{"compound": "BiGaGeO5", "space_group": "C2/c", "method": "r2SCAN shifted to the HSE06 gap", "refractive index at 589 nm in a direction 11° from the a axis": 2.12, "real part of the refractive index for E ∥ b at 589 nm": 2.17, "RI at 589 nm (33° from the c axis)": 2.18}
{"compound": "SrSn2O3", "space_group": "Pcca", "method": "HSE06", "electronic contribution to the dielectric constant": 3.80, "refractive index": 1.95, "optical anisotropy Δn": 0.176, "R (below E_g)": 0.104, "α_e [Å³ per formula unit]": 15.5}
{"compound": "hafnium disulfide (HfS2)", "space_group": "R-3m", "system": "F_{S}, optimal growth conditions for forming the defect", "method": "r2SCAN+rVV10 with HSE06 band edges", "formation energy in the +1 charge state with the Fermi level at the valence band maximum [eV]": -0.79, "formation energy in the 0 charge state with the Fermi level at the valence band maximum [eV]": 0.97}
{"compound": "CaCu2Ga3", "space_group": "P6/mmm", "system": "Au_{Cu}, 1/12 substitution", "method": "r2SCAN", "substitutional energy [eV]": -0.25}